{"formula": "Hf2Mo3Al4", "sg": "Fmmm, #69", "xc": "r²SCAN", "density of states at the Fermi energy including spin-orbit interaction [per eV per atom]": 0.54}
{"formula": "KSr3Br7", "sg": "Cmcm, #63", "xc": "r2SCAN+rVV10", "me* (DOS) [m0]": 0.40, "effective density of states at the conduction band edge at 300 K [cm^-3]": 6.4e+18, "E_CB2 − E_CB1 [eV]": 0.84, "hole mass [m0]": 1.4, "hole DOS mass mdh [m0]": 3.9, "NV (300 K) [cm^-3]": 1.9e+20}